Q: What does r2SCAN give for Ag3K3Sb2 (space group R-3m, no. 166)?
A: The unit-cell volume (hexagonal axes, Z = 3) is 745.7 Å³ and the volume per atom is 31.07 Å³.

Task: estimate the HSE06 result for YB3O6 (space group Ibam, no. 72).
Answer: unit-cell volume (Z = 4) 391.6 Å³

Task: estimate the optB86b-vdW result for CaGe (space group Cmcm, no. 63).
Answer: unit-cell volume 194.1 Å³ and number of atoms in the cell 8

Q: What does rev-vdW-DF2 give for WNbTe4 (space group P-6m2, no. 187)?
A: The unit-cell volume (6 atoms) is 156.6 Å³.

Task: estimate the r2SCAN+D3(BJ) result for Sb3GaSe3STe2 (space group Cm, no. 8).
Answer: unit-cell volume 566.1 Å³ and number of formula units Z 2

Q: What does MACE-MPA-0 (machine-learned potential) give for InTl2Na3O6 (space group C2/m, no. 12)?
A: The unit-cell volume is 328.4 Å³ and the number of atoms in the cell is 24.

Task: estimate the r2SCAN+rVV10 result for AuLuSe2 (space group C2/m, no. 12).
Answer: unit-cell volume (Z = 2) 208.5 Å³

Task: estimate the r2SCAN result for Sn5Mg2 (space group P4/mbm, no. 127).
Answer: unit-cell volume (14 atoms) 355.7 Å³

Task: estimate the PBEsol result for Ge3Si3Sb8 (space group Pm, no. 6).
Answer: unit-cell volume 446.9 Å³, number of formula units Z 1 and volume per atom 31.92 Å³

Q: What does r2SCAN give for ZnNi2Zr3 (space group Fd-3m, no. 227)?
A: The unit-cell volume (Z = 16) is 1616 Å³.

Q: What does r2SCAN+SOC give for Y4AsP2Se (space group P2/m, no. 10)?
A: The unit-cell volume is 188.5 Å³ and the number of atoms in the cell is 8.

Task: estimate the HISS+SOC result for Hg3BeTe2S2 (space group Cmm2, no. 35).
Answer: unit-cell volume 420.9 Å³ and number of formula units Z 2

Q: What does PET-MAD-S 1.6+D3(BJ) (machine-learned potential) give for CdMg3O4 (space group Pmmm, no. 47)?
A: The unit-cell volume is 81.94 Å³ and the number of formula units Z is 1.

Q: What does r2SCAN+rVV10 give for AgBaLiGeS4 (space group P-421m, no. 113)?
A: The unit-cell volume (16 atoms) is 363.7 Å³.

Task: estimate the HSE06 result for CoCN2 (space group P63/mmc, no. 194).
Answer: unit-cell volume (8 atoms) 70.72 Å³

Q: What does r2SCAN give for MoVTi (space group Pnma, no. 62)?
A: The unit-cell volume is 183.1 Å³ and the number of formula units Z is 4.